DFT results

Cd2BiCl (space group P-6m2); PBE; volume of the unit cell (4 atoms) 134.0 Å³
H3BOF4 (space group P-1); r2SCAN+D3(BJ) (remark: doubtful: two programs disagree under rVV10); volume of the unit cell 158.9 Å³; number of formula units Z 2